{"formula": "(100) AgBaSF surface", "sg": "P4/nmm, tetragonal", "case": "AgBaSF termination above AgBaSF", "xc": "r2SCAN", "calculated electronic band gap of the surface [eV]": 1.63}
{"formula": "(110) barium nickel tetrafluoride surface", "sg": "Cmc21, orthorhombic", "case": "F termination above Ba", "xc": "r2SCAN+U", "calculated electronic band gap of the surface [eV]": 4.30}
{"formula": "(0001) GeAs2Se4 surface", "sg": "R-3m, rhombohedral", "case": "Se termination above As", "xc": "r2SCAN+rVV10", "calculated electronic band gap of the surface [eV]": 0.62}
{"formula": "(110) olivine-type HoNaGeO4 surface", "case": "2 O termination above GeO2", "xc": "r2SCAN", "remark": "4f levels left out", "calculated electronic band gap of the surface [eV]": 2.13}
{"formula": "(101) ZnBaPF surface", "sg": "P4/nmm, tetragonal", "case": "Ba termination above ZnF", "xc": "r2SCAN", "calculated electronic band gap of the surface [eV]": 0.72}